First-principles data

Formula  Space group  Case  Theory  Remark  Result
LiGdCu₂P₂  #164  -  r²SCAN  -  ε″ (interband, 0.5 eV) 2.1; ε″ (interband, 0.75 eV) 7.5; ε″ (interband, 1 eV) 13; ε″ (interband, 1.25 eV) 13; ε″ (interband, 1.5 eV) 15; ε″ (interband, 2 eV) 16
Cu₂ZnSiSe₂S₂  #5  -  r2SCAN shifted to the HSE06 gap  -  long-wavelength index of refraction 2.61; high-frequency dielectric constant ε_∞ 6.81; n(589 nm) 2.86; zero-frequency electronic birefringence Δn(0) 0.084; birefringence Δn at 589 nm 0.088; direct-transition absorption onset at α = 1 × 10⁴ cm⁻¹ 2.16 eV
ordered AgIn₀.₅Al₀.₅O₂  #164  N at the O position, Wyckoff position 2d (1/3, 2/3, 0.09), in equilibrium with the host's decomposition products  r2SCAN with HSE06 band edges  further charges may be stable  formation energy E_f of the defect with charge 0 for a Fermi level at the top of the valence band 5.24 eV; formation energy E_f of the defect with charge -1 for a Fermi level at the top of the valence band 6.04 eV
CdBi₂  #58  -  r2SCAN+rVV10  -  total magnetic moment per atom 0.00 μ_B/atom